Computed values

formula	space group	case	experiment	theory	remark	result
orthorhombic Na8Sb2Se	Immm	-	-	DFT (r2SCAN)	-	r²SCAN energy gap without spin-orbit interaction 0.86 eV
orthorhombic ScNiC2	Amm2	-	-	DFT (PBEsol)	-	compression modulus 187 GPa
monoclinic Si2C3	C2/m	+2% axial strain along [100] at fixed cross-section	-	TASK	-	reciprocal of the direction-averaged inverse hole effective mass 0.387 m0
film of Hf5Ge3 on ZnSe (001)	-	-	-	DFT (r2SCAN)	-	interfacial energy per unit area (γ_int) 0.29 J/m2
orthorhombic LuFeSi	Cmcm	-	-	DFT (r2SCAN)	doubtful: it relaxed to a cell whose proportions differ from the given one's by over 8%; without LO-TO splitting	highest Γ-point phonon frequency 360 cm-1
trigonal YTiAu2Ge2	P3m1	-	-	AM05	doubtful	E_form -0.61 eV per atom
tetragonal FeNi9Cu2	P4/mmm	-	-	PET-OMat-S (machine-learned potential)	-	average volume per atom 11.0 Å³/atom
hexagonal Hf4PbC2Se	P-6m2	-	-	DFT (PBEsol)	-	mean density of states in a window of roughly ±0.2 eV centred on E_F 0.306 states/eV per atom
Ag3Zn2In2	P-1	-	-	DFT (r2SCAN)	-	In NQCC (absolute value) 242 MHz; highest NQR transition frequency for In 40.0 MHz
Cu2ZnSnSe2S2	Fmm2	-	-	DFT (r2SCAN)	-	ρ 5.18 g/cm3; energy above the convex hull of competing phases 22 meV per atom; cohesive energy 3.44 eV per atom
hexagonal SrCaAu2As2	P-6m2	(11-28)-oriented surface	-	r2SCAN+rVV10	-	surface energy γ 0.88 J/m2
tetragonal Sc2Ni2Rh4B	I4/mmm	-	-	DFT (r2SCAN)	-	E_form -0.74 eV per atom
half-Heusler TiPtGe	F-43m	-	-	DSH+SOC	-	calculated band gap 1.33 eV
tetragonal Sr8Rh3IrO16	I-4	-	-	DFT (r2SCAN)	-	calculated band-gap energy (incl. SOC) 0.00 eV
monoclinic VZn2	C2/m	with the lattice vectors of VAu2	-	DFT (PBEsol)	-	magnetic moment 0.79 μB/atom
trigonal TaSn3SSe7	P3m1	Y_Ta, 1/4 substitution	-	OFR2	doubtful: it includes the strain energy of another functional's geometry	substitution energy E_sub -3.13 eV
tetragonal ZrTi2Zn3	P4/mmm	-	-	DFT (r2SCAN)	-	second-order elastic constant C11 141 GPa; second-order elastic constant C12 98.4 GPa; second-order elastic constant C13 98.9 GPa; second-order elastic constant C33 147 GPa; second-order elastic constant C44 95.1 GPa; second-order elastic constant C66 99.9 GPa
NiSi (111)/Rb2PtS2 (011)	-	-	-	r2SCAN+rVV10	-	minimum atom–atom distance between film and substrate 2.23 Å; potential step due to the interface dipole 2.90 eV
tetragonal Cs3In2Cl7	I4/mmm	-	-	hybrid DFT (HSE06)	-	calculated band gap 0.00 eV
orthorhombic CrFeB2	Amm2	-	-	DFT (r2SCAN)	-	d ln M/d ln V 1.04; inverse volume compressibility 282 GPa
trigonal Sn2Ge5Si	P3m1	+3% [0001] uniaxial strain	-	optPBE-vdW	-	average volume per atom 27.3 Å³/atom
rhombohedral NiIr3Sb12	R-3	-	-	r2SCAN+rVV10	-	DOS at the Fermi level (SOC included) 0.30 per eV per atom
orthorhombic ZnWO3F2	Cmcm	V_F	-	r2SCAN with HSE06 band edges	further charges may be stable	number of unpaired electrons (q = +1) 0.00; number of unpaired electrons (q = 0) 1
monoclinic MgTeO4	P2/c	(010)-oriented surface, terminated by 2 O over Mg	-	DFT (r2SCAN)	-	surface energy γ 0.95 J/m2
monoclinic Ir6Ge	P21/m	-	-	DFT (r2SCAN)	-	E_form -0.06 eV per atom
tetragonal SrSc5As5S	P4/mmm	-	-	DFT (r2SCAN)	-	shear modulus of elasticity 54 GPa; Young's modulus 133 GPa
tetragonal LaPd2Au	P4/mmm	-	-	DFT (r2SCAN)	-	Pd NQCC (absolute value) 165 MHz; highest NQR transition frequency for Pd 48.6 MHz
β-cristobalite silica	I-42d	+3% [100] uniaxial strain	unstrained SiO2 (phase not stated): band gap 9.0 eV (indirect)	GLLB-SC	-	calculated band gap 10.19 eV
Cs2HfBr4F2	I4/mmm	-	-	r2SCAN+rVV10 shifted to the HSE06 gap	-	ordinary index n_o at 589 nm (E ⊥ c) 1.80; refractive index for 589 nm light polarised parallel to the c-axis 1.68
monoclinic La3VO5(OH)3	P21/m	-	-	r2SCAN+U	-	V magnetic moment 0.72 μ_B
orthorhombic VNb2Cr2N5	Imm2	-	-	TASK	-	mean density of states in a window of roughly ±0.2 eV centred on E_F 0.390 states/eV per atom; spin polarisation near the Fermi level 15.74 %; largest local magnetic moment (spin contribution) 3.096 μ_B
monoclinic Y2ZnPtO6	P21/c	-	-	DFT (r2SCAN)	-	2p orbital population per O atom (occupied states) 5.0; occupied O 2p band center relative to the valence band maximum -3.25 eV